DFT results

crystal  symmetry  theory  magnetic moment per atom [μB per atom]
KZn(SO4)F  P6_3  r2SCAN  0.00